First-principles data

r2SCAN meta-GGA run on Pr5Sn3 [P63/mcm], (0001) surface, terminated by half a plane of Pr over Pr3Sn3 finished: E_vac − EF = 2.67 eV
DFT (PBEsol) run on Sc2Ru3Ga [Cmmm] finished: theoretical electronic band gap = 0.00 eV
r2SCAN meta-GGA run on CaAsS3 [P21/c] finished: electronic contribution to the dielectric constant = 5.46, ε_ion = 6.74, RI = 2.34, birefringence δ = 0.066, reflectance R (hν < Eg) = 0.161, electronic dipole polarizability = 16.8 Å³ per formula unit
r2SCAN+U run on Ca2AlCrO5 [Ima2], temperature: 300 K finished: heat-carrier mean free path (median) = 24 nm, median group velocity of heat-carrying phonons = 4.0 km s⁻¹, τ_median of heat-conducting phonons = 4.9 ps